DFT results

| formula | space group | case | functional | result | lab value |
|---|---|---|---|---|---|
| TlMgAlI₂Br₄ | #5 | - | PBEsol | lowest Γ-point phonon frequency excluding acoustic modes (imaginary reported as negative) 28.97 cm⁻¹; average ε_∞ 4.227; long-wavelength index of refraction (isotropic average) 2.056 | - |
| Hf₂Sn₂O | #164 | - | HISS | lowest Γ-point phonon frequency excluding acoustic modes (imaginary reported as negative) 39.14 cm⁻¹ | - |
| FrK₂F₃ | #164 | +2.4% strain along the [0001] axis, no transverse cell relaxation | PBEsol | lowest Γ-point phonon frequency excluding acoustic modes (imaginary reported as negative) 47.06 cm⁻¹; average ε_∞ 2.279; long-wavelength index of refraction (isotropic average) 1.510; Δn (n_e − n_o) -0.035 | - |
| RuSn₂ | #140 | +1.6% biaxial strain in (100), no Poisson relaxation | PET-OMat-S (machine-learned potential) | lowest Γ-point phonon frequency excluding acoustic modes (imaginary reported as negative) 76.84 cm⁻¹ | - |
| AlB2-type ZrB2 | P6/mmm | +6.75% shear strain between [11-20] and [1-100] | r2SCAN | lowest Γ-point phonon frequency excluding acoustic modes (imaginary reported as negative) 424.7 cm⁻¹ | - |
| Hf3VSi4 | Pmmm | - | PBEsol | lowest Γ-point phonon frequency excluding acoustic modes (imaginary reported as negative) -69.21 cm⁻¹ | - |
| ScGa2AlO6 | C2/m | - | PBEsol | lowest Γ-point phonon frequency excluding acoustic modes (imaginary reported as negative) -87.86 cm⁻¹; average ε_∞ 4.445; long-wavelength index of refraction (isotropic average) 2.108 | - |
| VRh₇ | #225 | - | PET-OMat-S (machine-learned potential) | lowest Γ-point phonon frequency excluding acoustic modes (imaginary reported as negative) 87.38 cm⁻¹ | - |
| fluorite-type PtSn₂ | - | (110) plane strained biaxially by +2.4% | PET-OMAD-S (machine-learned potential) | lowest Γ-point phonon frequency excluding acoustic modes (imaginary reported as negative) 110.6 cm⁻¹ | - |
| TiWCAs | P-6m2 | - | PET-OMat-S (machine-learned potential) | lowest Γ-point phonon frequency excluding acoustic modes (imaginary reported as negative) 76.53 cm⁻¹ | - |
| ordered Mg₀.₄Hg₀.₄Zn₀.₂Te | #160 | - | r2SCAN | lowest Γ-point phonon frequency excluding acoustic modes (imaginary reported as negative) 16.68 cm⁻¹ | - |
| LuInB₂O₆ | #148 | - | PBEsol | lowest Γ-point phonon frequency excluding acoustic modes (imaginary reported as negative) 120.5 cm⁻¹; average ε_∞ 3.609; average κ_L at 300 K 9.376 W m⁻¹ K⁻¹; κ_L perpendicular to c at 300 K 9.697 W m⁻¹ K⁻¹; lattice thermal conductivity in the c direction at 300 K 8.733 W m⁻¹ K⁻¹; mean κ_lat of the monoisotopic crystal at T = 300 K 9.459 W m⁻¹ K⁻¹ | - |
| BaPdSnSi2 | I4mm | +3% shear strain between [001] and [110] | HSE06 | lowest Γ-point phonon frequency excluding acoustic modes (imaginary reported as negative) 86.51 cm⁻¹ | - |
| ilmenite-type ZnSiO3 | R-3 | at 5 GPa | r2SCAN+D3(BJ) | lowest Γ-point phonon frequency excluding acoustic modes (imaginary reported as negative) 161.0 cm⁻¹; average ε_∞ 3.503; long-wavelength index of refraction (isotropic average) 1.871; Δn (n_e − n_o) 0.019 | ZnSiO3 (amorphous) at ambient pressure: refractive index 1.65 (at 589 nm) |
| Ta₂CoAl₃ | #166 | -0.5% [11-20] uniaxial strain | HSE06 | lowest Γ-point phonon frequency excluding acoustic modes (imaginary reported as negative) 108.4 cm⁻¹ | - |
| ordered AlP₀.₆Sb₀.₄ | #160 | lattice fixed to that of Ga₅P₃Sb₂ | PET-MAD-S 1.6 (machine-learned potential) | lowest Γ-point phonon frequency excluding acoustic modes (imaginary reported as negative) 42.29 cm⁻¹ | - |